Calculated properties

Ba2Mo3As3 [P-6m2]; r2SCAN; barium 5d density of states at the Fermi energy per eV per barium atom: 0.10; molybdenum 4d density of states at the Fermi energy per eV per molybdenum atom: 0.20; arsenic 4s density of states at the Fermi energy per eV per arsenic atom: 0.001; arsenic 4p density of states at the Fermi energy per eV per arsenic atom: 0.032
CoIr2Te6 [No. 12]; r2SCAN; cobalt 3d density of states at the Fermi energy per eV per cobalt atom: 0.38; iridium 5d density of states at the Fermi energy per eV per iridium atom: 0.26; tellurium 5s density of states at the Fermi energy per eV per tellurium atom: 0.024; tellurium 5p density of states at the Fermi energy per eV per tellurium atom: 0.20
Cu2SiTe4 [P-42m]; r2SCAN+rVV10; copper 3d density of states at the Fermi energy per eV per copper atom: 0.40; silicon 3p density of states at the Fermi energy per eV per silicon atom: 0.071; tellurium 5s density of states at the Fermi energy per eV per tellurium atom: 0.009; tellurium 5p density of states at the Fermi energy per eV per tellurium atom: 0.87
CsCl-type LaTl [No. 221]; r2SCAN; lanthanum 5d density of states at the Fermi energy per eV per lanthanum atom: 1.03; lanthanum 4f density of states at the Fermi energy per eV per lanthanum atom: 0.063; thallium 6s density of states at the Fermi energy per eV per thallium atom: 0.030; thallium 6p density of states at the Fermi energy per eV per thallium atom: 0.28
MgIr2Ga [Fm-3m]; r2SCAN; iridium 5d density of states at the Fermi energy per eV per iridium atom: 0.30; gallium 4s density of states at the Fermi energy per eV per gallium atom: 0.032; gallium 4p density of states at the Fermi energy per eV per gallium atom: 0.16
Sc4Co2Ni [R-3m]; r2SCAN; scandium 3d density of states at the Fermi energy per eV per scandium atom: 0.47; cobalt 3d density of states at the Fermi energy per eV per cobalt atom: 0.30; nickel 3d density of states at the Fermi energy per eV per nickel atom: 0.14
SrNiRhAl5 [No. 44]; r2SCAN; strontium 4d density of states at the Fermi energy per eV per strontium atom: 0.36; nickel 3d density of states at the Fermi energy per eV per nickel atom: 0.35; rhodium 4d density of states at the Fermi energy per eV per rhodium atom: 0.40; aluminum 3p density of states at the Fermi energy per eV per aluminum atom: 0.33
Mg14ZrZn [P-6m2]; r2SCAN; zirconium 4d density of states at the Fermi energy per eV per zirconium atom: 1.93; zinc 3d density of states at the Fermi energy per eV per zinc atom: 0.003
Pd6Au2Zn [No. 12]; r2SCAN; palladium 4d density of states at the Fermi energy per eV per palladium atom: 0.95; gold 5d density of states at the Fermi energy per eV per gold atom: 0.17; zinc 3d density of states at the Fermi energy per eV per zinc atom: 0.007
Sr2Pt4Zn5 [Fmmm]; r2SCAN; strontium 4d density of states at the Fermi energy per eV per strontium atom: 0.27; platinum 5d density of states at the Fermi energy per eV per platinum atom: 0.10; zinc 3d density of states at the Fermi energy per eV per zinc atom: 0.007
TiTa2B2 [No. 127]; r2SCAN; titanium 3d density of states at the Fermi energy per eV per titanium atom: 1.08; tantalum 5d density of states at the Fermi energy per eV per tantalum atom: 0.66; boron 2p density of states at the Fermi energy per eV per boron atom: 0.12
Zr3InS [No. 12]; r2SCAN; zirconium 4d density of states at the Fermi energy per eV per zirconium atom: 0.68; indium 5s density of states at the Fermi energy per eV per indium atom: 0.009; indium 5p density of states at the Fermi energy per eV per indium atom: 0.17; sulfur 3p density of states at the Fermi energy per eV per sulfur atom: 0.037